First-principles data

Formula & Space group & Case & Functional & Energy cost of replacing a hole with a proton [eV] \\
\hline
tetragonal Mg$_2$TiO$_4$ & - & H interstitial defect & derived from the study of a defect (r²SCAN, against HSE06's band edges), and from the study of self-trapping (r²SCAN, with the carrier's self-interaction removed) & -1.23 \\
RbGa$_3$O$_5$ & R-3c & H interstitial defect & derived from the study of a defect (r²SCAN, against HSE06's band edges), and from the study of self-trapping (r²SCAN, with the carrier's self-interaction removed) & -1.30 \\